Calculated properties

DFT-r2SCAN predicts that Al3Ga8Mg3 [Immm] has a states at the Fermi level per eV per atom of its element (Ga 4s) of 0.11, a states at the Fermi level per eV per atom of its element (Ga 4p) of 0.29 and a states at the Fermi level per eV per atom of its element (Al 3p) of 0.20.
r²SCAN+rVV10 gives GaAuSe2 [I-42m] a field gradient Vzz (Ga) of 0.99 ×10²¹ V/m², a field gradient's asymmetry (Ga) of 0.00, a quadrupole coupling size (Ga) of 4.10 MHz, a highest NQR line (Ga) of 2.05 MHz, a field gradient Vzz (Se) of 11.6 ×10²¹ V/m² and a field gradient's asymmetry (Se) of 0.53.
AFQMC predicts that H2MgO2 [Cm] has a cohesive energy of 4.272 eV/atom. When H2MgO2 (P-3m1) is measured, the cohesive energy is 2007 kJ/mol, or 4.16 eV per atom (standard enthalpy of atomization).
r²SCAN and r²SCAN+rVV10 predicts that ordered InTe0.5S2.5 [P1] (remark: signs depend on the cell's orientation) has a Pockels coefficient (r13) of 5.90 pm/V, a Pockels coefficient (r31) of 5.40 pm/V, a Pockels coefficient (r53) of 5.34 pm/V, a Pockels coefficient (r33) of -3.02 pm/V, a Pockels coefficient (r11) of 2.36 pm/V and a Pockels coefficient (r23) of 2.28 pm/V.
DFT (LDA) gives PbGaNaO4 [I-4] (remark: doubtful: it relaxed to a cell whose proportions differ from the given one's by over 8%) a bulk modulus of 36 GPa.
DFT (LDA) gives a neutral Ga-on-In antisite in InGaS2 [P63mc] (32-atom cell, from the pure elements) (remark: doubtful: it includes the strain energy of another functional's geometry) a defect formation energy of -0.3 eV.
DFT-PBEsol gives MoAg2I4O14 [C2/c] a lattice constant a of 12.205 Å, a lattice constant b of 5.665 Å, a lattice constant c of 17.328 Å and a cell angle β of 98.66 degrees.
HSE12+SOC gives BaSbSe2F [P21/c] (remark: doubtful: differences from other cells or methods may come from unequal k-meshes, smearings or other settings) a hole mass (harmonic mean over directions) of 1.651 m_e.
DFT-r2SCAN gives Nb3ZrCa4N8 [R-3m] a colour CIELAB (L*) of 57, a colour CIELAB (a*) of -11, a colour CIELAB (b*) of -9 and a colour CIELAB (C*) of 14.
DFT-r2SCAN predicts that CoNa2H5 [P4/mmm] has a mean Bader basin volume (Na) of 9.3 Å³, a mean Bader basin volume (Co) of 11.3 Å³ and a mean Bader basin volume (H) of 9.9 Å³.
DFT-r2SCAN gives BeNa2Cl4 [Pnma] a field gradient Vzz (Be) of -0.051 ×10²¹ V/m², a field gradient's asymmetry (Be) of 0.64, a quadrupole coupling size (Be) of 0.066 MHz and a highest NQR line (Be) of 0.035 MHz.
DFT-r2SCAN predicts that Y2Ni3CuSi4 [P-4m2] has a plasma frequency of 5.20 eV, a rms Fermi velocity of 6.57 ×10⁵ m/s, a resistivity times mean free path of 12.1 ×10⁻¹⁶ Ω m², a lowest plasma frequency of 4.31 eV, a highest plasma frequency of 5.59 eV and a resistivity times mean free path along best axis of 10.4 ×10⁻¹⁶ Ω m².